Simulation summary

trigonal AcGeIrO<sub>6</sub> (#163) by r2SCAN -> electron mass m* in the basal (ab) plane 27 m0
monoclinic Mg<sub>2</sub>NiNb<sub>2</sub>O<sub>8</sub> (#15) by r2SCAN+U shifted to the HSE06 gap -> refractive index extrapolated to infinite wavelength 2.08, optical dielectric constant 4.31, refractive index n (λ = 589 nm) 2.13, zero-frequency electronic birefringence Δn(0) 0.059, birefringence (λ = 589 nm) 0.063, Abbe coefficient 29
melt-quenched amorphous indium-germanium-tellurium (20 at.% In, 19 at.% Ge and 61 at.% Te) by r2SCAN+rVV10 (remark: a learned potential made the glass) -> mass density 5.625 g/cm^3, E-modulus 25.848 GPa, mean coordination number ⟨r⟩ 3.053, mean bond distance 2.803 angstrom, formation energy -0.132 eV atom⁻¹
NaCl-type lithium iodide by revPBE+D3 -> E<sub>form</sub> -1.3 eV atom⁻¹; vs observed: formation enthalpy -270.3 kJ/mol (cubic, 298 K)
Ag3GeF9 (C2/c) by r2SCAN -> mean atomic volume 15 Å³/atom
monoclinic Ca<sub>2</sub>Sb<sub>2</sub>S<sub>5</sub> (#14), Te<sub>Sb</sub> center, site multiplicity 4, Wyckoff letter e, coordinates 0.38 0.66 0.95 by r2SCAN+rVV10 with HSE06 band edges (remark: further charges may be stable) -> ZPL energy for hole capture by the -1 charge state 1.12 eV, lattice relaxation energy for hole capture by the -1 charge state 0.64 eV, average phonon energy ⟨ħω⟩ for hole trapping at a defect of charge -1 16 meV, Huang–Rhys factor (lower bound) for hole capture in the -1 charge state 39.2, ΔE<sub>b</sub> (classical, nonradiative hole capture, q = -1) 0.09 eV, peak emission energy E<sub>em</sub> for hole capture at charge -1 (if radiative) 0.48 eV
orthorhombic CuMnOSe (#59) by r2SCAN+rVV10 -> ρ 5.99 g/cm^3, energy relative to the most stable decomposition products 62 meV/atom, cohesive energy per atom 4.35 eV atom⁻¹
monoclinic Na<sub>3</sub>Er<sub>2</sub>PuS<sub>6</sub> (#12) by r2SCAN -> electron mass 13° off the a-axis 37 m0, m<sub>e</sub>*[010] 49 m0
monoclinic C<sub>8</sub>H<sub>13</sub>N<sub>3</sub>O<sub>5</sub> (#4) by r2SCAN+rVV10 -> computed smallest direct band-gap energy E<sub>g</sub>,dir 5.10 eV
CaF2, Ni migration by the interstitial mechanism, fluorite-type, charge +2, unpaired electrons: 2 by RPA+ on HSE06's orbitals (remark: r2SCAN's value in the smaller cell, where this and the later corrections are taken, differs from the larger cell's by 0.29 eV; this method missed its lab check) -> E<sub>m</sub> (3D) 2.19 eV
cubic TiFe<sub>2</sub>Si(110) slab (#225), slab thickness = 4.0 Å by BEEF-vdW (remark: doubtful) -> magnetic moment 0.4 μB/atom
monoclinic K<sub>2</sub>Ni(CO<sub>3</sub>)<sub>2</sub>·4H<sub>2</sub>O (#14) by r2SCAN+U+rVV10 -> mean on-site force constant Φ<sub>ii</sub> of K 47 N/m, mean on-site force constant Φ<sub>ii</sub> of Ni 220 N/m, mean on-site force constant Φ<sub>ii</sub> of H 232 N/m, mean on-site force constant Φ<sub>ii</sub> of C 890 N/m, mean on-site force constant Φ<sub>ii</sub> of O 442 N/m